{"formula": "OsNi2Ta", "sg": "P4/mmm", "xc": "DFT-r2SCAN", "unit-cell volume [Å³]": 52.20, "number of atoms in the cell": 4}
{"formula": "Nb2Ta4C3", "sg": "P3m1", "xc": "DFT-PBEsol", "unit-cell volume [Å³]": 123.1, "number of atoms in the cell": 9, "volume per atom [Å³]": 13.68}
{"formula": "manganese fluosilicate", "sg": "R-3", "xc": "r2SCAN+U", "unit-cell volume (hexagonal axes) [Å³]": 286.6, "number of atoms in the cell": 24}
{"formula": "Be4B", "sg": "P4/nmm", "xc": "DFT-PBEsol", "unit-cell volume [Å³]": 77.77, "number of formula units Z": 2}
{"formula": "half-Heusler titanium nickel stannide", "xc": "PBE0", "unit-cell volume [Å³]": 203.4, "number of formula units Z": 4}
{"formula": "Mo2TiCN2", "sg": "P3m1", "xc": "DFT-PBEsol", "unit-cell volume (6 atoms) [Å³]": 59.35}
{"formula": "ordered Hf0.5Ti0.5O2", "sg": "Pmc21", "xc": "MACE-MPA-0 (machine-learned potential)", "remark": "doubtful", "unit-cell volume (12 atoms) [Å³]": 229.4}
{"formula": "Cd4PbTe4Se", "sg": "Imm2", "xc": "PET-MAD-S 1.6+D3(BJ) (machine-learned potential)", "unit-cell volume (Z = 2) [Å³]": 709.8}
{"formula": "ordered Mg0.25Cd0.75S", "sg": "Pmn21", "xc": "r2SCAN+rVV10", "unit-cell volume (16 atoms) [Å³]": 389.1}
{"formula": "AlIr6Ti5", "sg": "Immm", "xc": "DFT-PBEsol", "unit-cell volume (Z = 2) [Å³]": 345.5}
{"formula": "KBiS2", "sg": "P-3m1", "xc": "DFT-r2SCAN", "unit-cell volume (4 atoms) [Å³]": 110.3}
{"formula": "Al4Ni3Cu", "sg": "Cmmm", "xc": "DFT (LDA)", "unit-cell volume [Å³]": 186.7, "number of atoms in the cell": 16}
{"formula": "gallium monotelluride", "sg": "P-3m1", "xc": "r2SCAN+rVV10", "unit-cell volume [Å³]": 121.7, "number of formula units Z": 2}
{"formula": "Pr2RhNi2Ga9", "sg": "Cmcm", "xc": "DFT-PBE", "unit-cell volume [Å³]": 958.7, "number of formula units Z": 4}
{"formula": "W6TlO18", "sg": "P6mm", "xc": "PET-MAD-S 1.6 (machine-learned potential)", "unit-cell volume [Å³]": 361.3, "number of atoms in the cell": 25}
{"formula": "AlB3N4", "sg": "P-6m2", "xc": "DFT (LDA)", "unit-cell volume (8 atoms) [Å³]": 80.06}
{"formula": "Co3MoSi5", "sg": "P3m1", "xc": "DFT-PBEsol", "unit-cell volume (9 atoms) [Å³]": 117.0, "volume per atom [Å³]": 13.00}
{"formula": "AlGaP2", "sg": "P-4m2", "xc": "DFT-r2SCAN", "unit-cell volume [Å³]": 81.54, "number of formula units Z": 1}
{"formula": "rhombohedral elemental antimony", "sg": "R-3m", "xc": "DFT-r2SCAN", "unit-cell volume (hexagonal axes) [Å³]": 189.6, "number of atoms in the cell": 6}
{"formula": "WMo3Re4", "sg": "C2", "xc": "DFT-r2SCAN", "unit-cell volume [Å³]": 245.6, "number of formula units Z": 2, "volume per atom [Å³]": 15.35}
{"formula": "Y6Sb3Te2Se", "sg": "C2/m", "xc": "MACE-MPA-0 (machine-learned potential)", "unit-cell volume (24 atoms) [Å³]": 690.2, "volume per atom [Å³]": 28.76}
{"formula": "Au2Si", "sg": "Fm-3m", "xc": "TM", "unit-cell volume (Z = 4) [Å³]": 210.1}
{"formula": "GaCoOsTi", "sg": "F-43m", "xc": "DFT (LDA)", "unit-cell volume [Å³]": 204.6, "number of atoms in the cell": 16, "volume per atom [Å³]": 12.79}
{"formula": "AlGa2AgLa", "sg": "I-4m2", "xc": "DFT-r2SCAN", "unit-cell volume (10 atoms) [Å³]": 204.6, "volume per atom [Å³]": 20.46}
{"formula": "Ca6SeTe5", "sg": "C2/m", "xc": "DFT-HSE06", "unit-cell volume [Å³]": 753.2, "number of atoms in the cell": 24}
{"formula": "SnHf2O6", "sg": "Pca21", "xc": "r2SCAN+rVV10", "unit-cell volume [Å³]": 866.2, "number of atoms in the cell": 72}
{"formula": "Ga2InAlS6", "sg": "R3", "xc": "PET-OMat-S (machine-learned potential)", "unit-cell volume (hexagonal axes) [Å³]": 584.0, "number of formula units Z": 3}
{"formula": "Al2CuAg2", "sg": "Immm", "xc": "SevenNet-l3i5 (machine-learned potential)", "unit-cell volume (Z = 2) [Å³]": 158.6}
{"formula": "Cd4SeSPo2", "sg": "Aem2", "xc": "PET-MAD-S 1.6 (machine-learned potential)", "unit-cell volume [Å³]": 1027, "number of formula units Z": 4}
{"formula": "HfSi2O6", "sg": "C2/c", "xc": "DFT-r2SCAN", "unit-cell volume [Å³]": 941.8, "number of formula units Z": 8}
{"formula": "ReW4", "sg": "I4/mmm", "xc": "DFT-PBEsol", "unit-cell volume [Å³]": 154.8, "number of atoms in the cell": 10}
{"formula": "AlSc2YN4", "sg": "C2/m", "xc": "PET-OMat-S (machine-learned potential)", "unit-cell volume [Å³]": 187.4, "number of atoms in the cell": 16, "volume per atom [Å³]": 11.71}